| Compound | Space group | Theory | Result |
|---|---|---|---|
| orthorhombic Ba2YFeO5 | No. 36 | r²SCAN+U | field gradient Vzz (Y) 8.11 ×10²¹ V/m²; field gradient's asymmetry (Y) 0.56; field gradient Vzz (Fe) 5.95 ×10²¹ V/m²; field gradient's asymmetry (Fe) 0.39 |
| KZnNpSe3 | Cmcm | r²SCAN+rVV10 | field gradient Vzz (K) -0.30 ×10²¹ V/m²; field gradient's asymmetry (K) 0.24; quadrupole coupling size (K) 0.439 MHz; highest NQR line (K) 0.221 MHz; field gradient Vzz (Zn) -4.11 ×10²¹ V/m²; field gradient's asymmetry (Zn) 0.35 |